{"compound": "K3In4Br8", "space_group": "C2/m", "method": "r2SCAN+rVV10", "out-of-plane hole effective mass (⊥ ab) [mₑ]": 3.7, "m*h,b [mₑ]": 3.8}
{"compound": "CdPaTaO6", "space_group": "P-31c", "method": "DFT-r2SCAN", "hole effective mass in the ab plane [mₑ]": 2.1, "hole effective mass along the c axis [mₑ]": 2.5}
{"compound": "CaIn2F8", "space_group": "C2/m, no. 12", "method": "DFT-r2SCAN", "m*h,b [mₑ]": 3.1, "valence-band hole effective mass at an angle of 2° to the reciprocal axis c* [mₑ]": 3.8, "hole eff. mass (2° from a) [mₑ]": 17}
{"compound": "Li3Ti2V2O8", "space_group": "C2/m, no. 12", "method": "r2SCAN+U", "hole effective mass along the c axis [mₑ]": 1.5, "m*h,b [mₑ]": 4.0}